BiSb3Te4S2 in Pm / DFT (LDA) / E_form: -0.2 eV atom⁻¹
rhombohedral HgGaSbTe(10-11) in R3m / DFT (r2SCAN) / surface formation energy: 0.4 J m⁻²
monoclinic RaPtCl5 in C2/c / hybrid DFT (HSE06) / calculated smallest direct band-gap energy Eg,dir: 0.82 eV
BiTa3O9 in P21/m, neutral Ta vacancy / DFT (r2SCAN) / change in total supercell magnetisation on introducing a vacancy: 1 μB
hexagonal HfTi5Al3 in P6_3/mcm / DFT (r2SCAN) / net spin moment: 0.0 Bohr magnetons per atom
orthorhombic scandium digermanide in Cmcm, under biaxial strain of -2.4% in the (001) plane, other dimensions fixed / DFT (r2SCAN) / mean density of states in a window of roughly ±0.2 eV centred on EF: 0.348 states/eV per atom / elastic strain energy: 13.37 meV atom⁻¹ / average in-plane normal stress (+ tensile, − compressive): -5.193 GPa
trigonal Sr2Mg3ZnP4 in P3m1 / LAK / mean atomic volume: 23 A^3/atom
trigonal SrCeInCl6 in P-31c / r²SCAN+U shifted to the HSE06 gap / static refractive index n(0): 1.65 / electronic dielectric constant: 2.72 / index of refraction n for 589 nm light: 1.67 / Δn(λ → ∞): 0.024 / birefringence at a wavelength of 589 nm: 0.025 / Vd: 42
glassy Al28.9Si12.4O39.9N18.8 / r²SCAN+rVV10 (remark: a learned potential made the glass) / harmonic specific heat at 500 K: 0.996 J/(g K) / harmonic specific heat at 600 K: 1.06 J/(g K)
Li7NbO6 in R3, V on Li's site, site 9b at 0.01 0.39 0.46 / r²SCAN with HSE06 band edges (remark: The perfect crystal gains by a distortion that a defect or a carrier set off in another calculation, so it is probably unstable at 0 K, and these numbers are for the undistorted form) / (+4/+3) defect level above the top of the valence band: 1.87 eV / (+4/+3) defect level below the bottom of the conduction band: 3.49 eV / (+3/+2) defect level above the top of the valence band: 2.44 eV / (+3/+2) defect level below the bottom of the conduction band: 2.92 eV / (+2/+1) defect level above the top of the valence band: 3.53 eV
tetragonal TeO2F2 in P4/mmm / DFT (LDA) / calculated minimum direct energy gap: 1.908 eV
4H-SiC channel with an amorphous Dy0.9Si0.1O1.55 dielectric / r²SCAN with hybrid band edges (remark: a learned potential made the glass; 4f levels left out) / valence band offset (barrier for holes from 4H-SiC into Dy0.9Si0.1O1.55): 2.123 eV
P213 RhSi(100) on P-6m2 TaN(10-10) / r²SCAN+rVV10 / work of separation: 1.66 J m⁻² / d_min (film–substrate): 1.86 Å / junction contact potential: -0.83 eV
1T-stannic selenide in P-3m1, Ni_Sn, at the allowed chemical potentials that minimize its formation energy / r²SCAN+rVV10 with HSE06 band edges / formation energy in the +2 charge state with the Fermi level at the valence band maximum: 0.24 eV / formation energy in the +1 charge state with the Fermi level at the valence band maximum: 0.40 eV / formation energy in the 0 charge state with the Fermi level at the valence band maximum: 0.61 eV / formation energy in the -1 charge state with the Fermi level at the valence band maximum: 1.77 eV
monoclinic ScZr2 in C2/c / DFT (r2SCAN) / electric field gradient Vzz at Sc: 2.29 ×10²¹ V/m² / ηQ(Sc): 0.19 / magnitude of the Sc quadrupole coupling constant: 12.2 MHz / highest nuclear quadrupole resonance frequency of scandium: 2.60 MHz / electric field gradient Vzz at Zr: 5.07 ×10²¹ V/m² / ηQ(Zr): 0.12
monoclinic Y4BiPSe2 in P2/m / r²SCAN+rVV10 / spectral width of the hyperbolic regime: 0.22 eV / ⟨ε2^inter⟩ (800–2500 nm): 6.1
monoclinic CrPtNi3(010) in C2/m, slab thickness = 3.6 Å / MACE-MPA-0 (machine-learned potential) / surface formation energy: 2.2 J m⁻²
FeTa2Se6 in C2/m / r²SCAN+rVV10 / electric field gradient Vzz at Fe: -1.59 ×10²¹ V/m² / ηQ(Fe): 0.28 / electric field gradient Vzz at Ta: 4.79 ×10²¹ V/m² / ηQ(Ta): 0.73 / magnitude of the Ta quadrupole coupling constant: 367 MHz / highest nuclear quadrupole resonance frequency of tantalum: 74.1 MHz
R-3m As(0001) on R-3 YI3(0001) / r²SCAN+rVV10 / d_min (film–substrate): 3.79 Å / interfacial dipole shift: 0.14 eV
monoclinic TlGdSiS4 in P2_1 / r²SCAN+rVV10 / mean atomic volume: 24 A^3/atom
rhombohedral Rb3Sc3PaTe8 in R-3m / r²SCAN+rVV10 / minimum Sc–Te interatomic distance: 2.95 Å / minimum Pa–Te interatomic distance: 3.09 Å / minimum Rb–Te interatomic distance: 3.61 Å
tetragonal CuCd2GaTe4 in I-42m / Boltzmann equation in r²SCAN / coherence fraction κC/(κP + κC) at room temperature from r2SCAN BTE calculations: 2.24 % / anisotropy factor κ_lat(max)/κ_lat(min) at room temperature from the BTE with the r2SCAN meta-GGA: 1.10 / 300 K lattice thermal conductivity (LTC) in the lowest-κ direction from r2SCAN Boltzmann transport calculations: 4.11 W/m-K / mean ratio of phonon line width to phonon frequency at room temperature (DFT-BTE, r2SCAN): 1.74 % / lattice thermal conductivity (κxx + κyy + κzz)/3 at room temperature in r2SCAN: 4.38 W/m-K
tetragonal Rb2KRuOF5 in I4mm / r²SCAN shifted to the HSE06 gap / photon energy at which the direct absorption coefficient reaches 1 μm⁻¹: 3.79 eV / calculated blueshift of the absorption onset from the bandgap: 0.48 eV / photon energy at which the direct absorption coefficient reaches 10 μm⁻¹: 5.86 eV / direct contribution to the absorption coefficient at 589 nm: 0.00 per μm / theoretical maximum power conversion efficiency of a 0.5 μm thick solar cell from direct absorption: 0.3 %
trigonal calcium diiodide in P-3m1 / r²SCAN shifted to the HSE06 gap + spin-orbit coupling / static refractive index n(0): 1.94 / electronic dielectric constant: 3.76 / index of refraction n for 589 nm light: 2.00 / Δn(λ → ∞): 0.020 / birefringence at a wavelength of 589 nm: 0.024 / Vd: 23; vs experiment: refractive index = 1.8 (at 410 nm)
orthorhombic RuGa2 in Fddd, under 3 GPa / DFT (PBEsol) / softest optical mode frequency at q = 0 (negative if unstable): 81.17 cm⁻¹
BaCuVS3 in Cmcm / DFT (r2SCAN) / mean Bader charge on barium atoms: 1.47 e / mean Bader charge on copper atoms: 0.50 e / mean Bader charge on vanadium atoms: 1.52 e / mean Bader charge on sulfur atoms: -1.16 e
monoclinic La8CoIr2 in C2/m / DFT (r2SCAN) / electric field gradient Vzz at Co: 8.02 ×10²¹ V/m² / ηQ(Co): 0.30 / magnitude of the Co quadrupole coupling constant: 81.5 MHz / highest nuclear quadrupole resonance frequency of cobalt: 17.3 MHz
CdZnS2 in I-42d / DFT (r2SCAN) / Kurtz–Perry effective second-harmonic generation coefficient dKP: 11.1 pm/V / maximum SHG coefficient d for parallel pump and harmonic polarizations: 15.1 pm/V / Miller's delta: 0.122 pm/V
tetragonal LaIr2GaSi in I4mm / DFT (r2SCAN) / DOS(EF): 0.45 per eV per atom
hexagonal Ti6Ga2P in P-62m / DFT (r2SCAN) / shear modulus of elasticity: 82.8 GPa / Young's modulus (Y): 207 GPa / Poisson coefficient: 0.25 / volumetric mass density: 5.32 g/cc / bulk modulus B: 139 GPa / universal anisotropy index A^U: 0.20
YZrAg in Cmcm / DFT (r2SCAN) / C_abs/V of a small sphere in water (400–700 nm): 18 μm²/μm³ / C_abs/V of a small sphere in water (700–1350 nm): 5.4 μm²/μm³
double perovskite NaLaMgWO6 in C2/m, hole carriers / r²SCAN + spin-orbit coupling / Seebeck coefficient α for a doping density of 1e+18/cm³ at room temperature: 732 μV K⁻¹ / Seebeck coefficient α for a doping density of 1e+19/cm³ at room temperature: 534 μV K⁻¹ / Seebeck coefficient α for a doping density of 1e+20/cm³ at room temperature: 337 μV K⁻¹ / Seebeck coefficient α for a doping density of 1e+21/cm³ at room temperature: 151 μV K⁻¹